With r²SCAN+rVV10, we obtain for KGdSe$_{2}$ (space group R$\bar{3}$m) a distance to the next valence band of its spin of 0.00 eV. With r²SCAN+rVV10, we obtain for PdGeSeS$_{2}$ (space group C2/m) an electron density of states mass of 0.85 m_e, an effective density of conduction states at 300 K of 2e+19 per cm³, a distance to the next conduction band of 0.18 eV, a hole mass of 1.1 m_e, a hole density of states mass of 1.3 m_e and an effective density of valence states at 300 K of 3.9e+19 per cm³. Calculations on crystalline Rh on amorphous ZrO2 with r²SCAN with HSE06 band edges (remark: a learned potential made the glass; doubtful) yield a hole barrier of 3.12 eV. Calculations on CrO$_{2}$Cl$_{2}$ (space group P2$_{1}$) with r²SCAN+rVV10 yield a mean Bader basin volume (Cr) of 7.9 Å³, a mean Bader basin volume (Cl) of 30.2 Å³ and a mean Bader basin volume (O) of 17.0 Å³. With r²SCAN+rVV10 with HSE06 band edges, we obtain for S vacancy in HfS3 (space group Cmcm) (site 8g at 0.2 0.91 0.25) a zero phonon line (hole capture at charge -2) of 1.31 eV, a relaxation energy (hole capture at charge -2) of 0.52 eV, a mean phonon energy (hole capture at charge -2) of 26 meV, a lower bound on the Huang Rhys factor (hole capture at charge -2) of 20.0, a classical barrier to nonradiative capture (hole capture at charge -2) of 0.30 eV and an emission peak if radiative (hole capture at charge -2) of 0.79 eV. Calculations on Hf$_{3}$Zr$_{3}$MnTe$_{2}$ (space group P$\bar{6}$2m) with r²SCAN yield a states at Fermi level with spin-orbit coupling of 0.56 per eV per atom. Experiment gives BiAlO3 (R3c) a static permittivity of 94.2 (rhombohedral, ceramic, 298 K). Calculations on rhombohedral perovskite BiAlO$_{3}$ with r²SCAN yield a mean static permittivity of 48.3, a mean polar phonon of 61 meV and a mean phonon of 45 meV. Calculations on GaMo$_{4}$Se$_{8}$ (space group Imm2) with r²SCAN yield a nearest neighbours (Ga–Se) of 2.42 Å and a nearest neighbours (Mo–Se) of 2.45 Å.